Simulation summary

monoclinic Lu<sub>5</sub>SbTe<sub>5</sub> (C2/m) was studied in r2SCAN with the coupling to phonons, where its Sommerfeld constant γ from r2SCAN equals 9.70 mJ/(mol K²).
Within r2SCAN with the coupling to phonons, monoclinic titanium niobium carbide Ti<sub>5</sub>NbC<sub>6</sub> (C2/m) is found to have a Sommerfeld constant γ from r2SCAN of 7.07 mJ/(mol K²).